DFT results

crystal & space group & case & method & remark & result \\
\hline
Sr2HfTiO6 & Fm-3m & - & r²SCAN shifted to the HSE06 gap & - & refractive index at long wavelengths 2.07; electronic permittivity 4.29; refractive index at 589 nm 2.12; Abbe number 28; onset of direct absorption at 1 per μm 4.44 eV; calculated onset above band gap 0.32 eV \\
a-Si–Al–Ge–O (21.4 at.% Si, 10.5 at.% Al, 3.2 at.% Ge and 64.9 at.% O) & - & - & r²SCAN with HSE06's shift & a learned potential made the glass & calculated Tauc gap 5.687 eV; refractive index at 633 nm 1.535 \\
SrSc(BO$_{3}$)$_{2}$ & R$\bar{3}$ & - & r2SCAN meta-GGA & - & mean spins with what they induce (O) 0.17 μB \\
NdPt2B & P6222 & (0001) surface, ending in half a plane of B over NdPt2 & r2SCAN meta-GGA & - & mean surface energy 1.61 J/m²; mean tensile surface stress averaged over directions 0.8 N/m \\